Computed values

According to r2SCAN+rVV10, Sb₃AsTe₆ (P2₁/m) has an elastic constant (C11) of 30.6 GPa, an elastic constant (C12) of 15.1 GPa, an elastic constant (C13) of 19.1 GPa, an elastic constant (C22) of 65.3 GPa, an elastic constant (C23) of 13.8 GPa and an elastic constant (C33) of 29.0 GPa.
According to r²SCAN, NaLaP₄O₁₂ (P2₁/c) has an elastic constant (C46) of -2.5 GPa.
At the r²SCAN level, Co2AlSi2 (P-3m1) shows an elastic constant (C11) of 345 GPa, an elastic constant (C12) of 99.0 GPa, an elastic constant (C13) of 113 GPa, an elastic constant (C33) of 445 GPa, an elastic constant (C44) of 91.2 GPa and an elastic constant (C14) of -2.5 GPa.
At the r²SCAN level, TaCr2 (P63/mmc) shows an elastic constant (C11) of 387 GPa, an elastic constant (C12) of 201 GPa, an elastic constant (C13) of 188 GPa, an elastic constant (C33) of 412 GPa and an elastic constant (C44) of 73.6 GPa.
At the r²SCAN level, YIrSb (P-62m) shows an elastic constant (C11) of 214 GPa, an elastic constant (C12) of 99.8 GPa, an elastic constant (C13) of 95.4 GPa, an elastic constant (C33) of 173 GPa and an elastic constant (C44) of 67.7 GPa.
At the r2SCAN+rVV10 level, CaY2Te4 (Imma) shows an elastic constant (C11) of 74.4 GPa, an elastic constant (C12) of 28.2 GPa, an elastic constant (C13) of 12.6 GPa, an elastic constant (C22) of 62.0 GPa, an elastic constant (C23) of 13.2 GPa and an elastic constant (C33) of 96.4 GPa.
At the r²SCAN level, PdSeO₃ (Pnma) shows an elastic constant (C11) of 83.0 GPa, an elastic constant (C12) of 21.4 GPa, an elastic constant (C13) of -1.8 GPa, an elastic constant (C22) of 123 GPa, an elastic constant (C23) of 30.8 GPa and an elastic constant (C33) of 46.7 GPa.
According to r2SCAN+rVV10, KTlBr₄ (Pnna) has an elastic constant (C44) of 5.2 GPa, an elastic constant (C55) of 3.4 GPa and an elastic constant (C66) of 8.0 GPa.
According to r²SCAN, DyCr₄Al₈ (I4/mmm) has an elastic constant (C11) of 236 GPa, an elastic constant (C12) of 29.4 GPa, an elastic constant (C13) of 41.5 GPa, an elastic constant (C33) of 190 GPa, an elastic constant (C44) of 88.6 GPa and an elastic constant (C66) of 75.2 GPa.
According to r2SCAN+rVV10, C₁₄H₁₆N₂O₆Zn (P1̄) has an elastic constant (C44) of 9.7 GPa, an elastic constant (C55) of 14.9 GPa, an elastic constant (C66) of 7.9 GPa, an elastic constant (C14) of 7.6 GPa, an elastic constant (C15) of -11.7 GPa and an elastic constant (C16) of -10.6 GPa.
At the r²SCAN level, Sc₄Ru₃Pt (R3̄m) shows an elastic constant (C11) of 242 GPa, an elastic constant (C12) of 107 GPa, an elastic constant (C13) of 116 GPa, an elastic constant (C33) of 237 GPa, an elastic constant (C44) of 78.0 GPa and an elastic constant (C14) of 12.7 GPa.
According to r2SCAN+rVV10, Ba₂ZnSbP (P2₁/m) has an elastic constant (C46) of -2.4 GPa.
According to r²SCAN, BaAl₃Ge (I4mm) has an elastic constant (C11) of 77.5 GPa, an elastic constant (C12) of 35.2 GPa, an elastic constant (C13) of 47.4 GPa, an elastic constant (C33) of 77.1 GPa, an elastic constant (C44) of 49.1 GPa and an elastic constant (C66) of 39.6 GPa.
At the r²SCAN level, HfZr2Sb3 (Cmcm) shows an elastic constant (C44) of 45.9 GPa, an elastic constant (C55) of 83.8 GPa and an elastic constant (C66) of 77.5 GPa.
According to r²SCAN, SrSn(AsO₄)₂ (C2/m) has an elastic constant (C46) of -14.2 GPa.
According to r²SCAN, MAB phase Mn₂AlB₂ (Cmmm) has an elastic constant (C11) of 381 GPa, an elastic constant (C12) of 97.1 GPa, an elastic constant (C13) of 40.8 GPa, an elastic constant (C22) of 315 GPa, an elastic constant (C23) of 63.2 GPa and an elastic constant (C33) of 197 GPa.
At the r²SCAN level, Mg2PdPt5 (Pbam) shows an elastic constant (C11) of 307 GPa, an elastic constant (C12) of 111 GPa, an elastic constant (C13) of 161 GPa, an elastic constant (C22) of 305 GPa, an elastic constant (C23) of 162 GPa and an elastic constant (C33) of 258 GPa.
At the r²SCAN level, HfZrRh₂Sb₂ (R3m) shows an elastic constant (C11) of 246 GPa, an elastic constant (C12) of 105 GPa, an elastic constant (C13) of 103 GPa, an elastic constant (C33) of 249 GPa, an elastic constant (C44) of 67.8 GPa and an elastic constant (C14) of -3.5 GPa.
At the r²SCAN level, NbVMnNi₉ (R3m) shows an elastic constant (C11) of 363 GPa, an elastic constant (C12) of 155 GPa, an elastic constant (C13) of 134 GPa, an elastic constant (C33) of 386 GPa, an elastic constant (C44) of 74.3 GPa and an elastic constant (C14) of -10.2 GPa.
According to r2SCAN+rVV10 and r2SCAN, AgInSnTe₄ (I4̄) has an elastic constant (C16) of 0.2 GPa.
At the r²SCAN level, MgPdPt₄As (P4/mmm) shows an elastic constant (C11) of 272 GPa, an elastic constant (C12) of 176 GPa, an elastic constant (C13) of 141 GPa, an elastic constant (C33) of 266 GPa, an elastic constant (C44) of 71.6 GPa and an elastic constant (C66) of 119 GPa.
At the r²SCAN level, Cs₂Ca₂P₆O₁₈·2H₂O (P2₁/c) shows an elastic constant (C44) of 11.9 GPa, an elastic constant (C55) of 19.9 GPa, an elastic constant (C66) of 13.7 GPa, an elastic constant (C15) of 0.3 GPa, an elastic constant (C25) of 3.1 GPa and an elastic constant (C35) of 5.7 GPa.
At the r²SCAN level, YPd2Zn (P63/mmc) shows an elastic constant (C11) of 172 GPa, an elastic constant (C12) of 95.6 GPa, an elastic constant (C13) of 78.4 GPa, an elastic constant (C33) of 160 GPa and an elastic constant (C44) of 36.7 GPa.
At the r²SCAN level, tetragonal scheelite BiVO₄ (I4₁/a) shows an elastic constant (C11) of 208 GPa, an elastic constant (C12) of 133 GPa, an elastic constant (C13) of 101 GPa, an elastic constant (C33) of 183 GPa, an elastic constant (C44) of 44.0 GPa and an elastic constant (C66) of 73.2 GPa.